Simulation summary

| formula | symmetry | measured | theory | result |
|---|---|---|---|---|
| K2B2S5 | Pnma | - | HSE06 | calculated smallest valence-to-conduction band separation at the same k-point 4.03 eV; mass density 1.78 g/cc; E_hull (compound itself excluded from the hull) 3 meV/atom |
| N2TeSe2 | C2/m | - | r2SCAN+rVV10 | calculated smallest valence-to-conduction band separation at the same k-point 1.20 eV; calculated band gap in the presence of spin-orbit coupling 0.55 eV |
| Nb2V5O10 | P-1 | - | HSE06 | calculated smallest valence-to-conduction band separation at the same k-point 1.57 eV |
| ZrRuF8 | P-1 | - | r2SCAN+rVV10 | calculated smallest valence-to-conduction band separation at the same k-point 0.85 eV |
| strontium dialuminate (SrAl4O7) | C2/c | SrAl4O7 (C2/c): optical gap = 5.11 eV (powder, doped with 15% Dy3+, combustion synthesis, UV absorption) | GW (G0W0@r2SCAN) | calculated smallest valence-to-conduction band separation at the same k-point 6.96 eV; QP renormalization factor Z_VBM 0.80; quasiparticle weight at the conduction band minimum 0.87; calculated band gap in the presence of spin-orbit coupling 6.96 eV; calculated direct gap Eg,dir with spin-orbit coupling included 6.96 eV |
| Na4PbSi2S6 | C2 | - | HSE06 | calculated smallest valence-to-conduction band separation at the same k-point 3.40 eV; calculated band gap in the presence of spin-orbit coupling 2.56 eV; calculated direct gap Eg,dir with spin-orbit coupling included 2.95 eV |
| Al5As3S3 | Pmm2 | - | HSE06 | calculated smallest valence-to-conduction band separation at the same k-point 2.30 eV; calculated band gap in the presence of spin-orbit coupling 2.29 eV |
| M-type hexaferrite PbFe12O19 | - | - | r2SCANh | calculated smallest valence-to-conduction band separation at the same k-point 2.58 eV |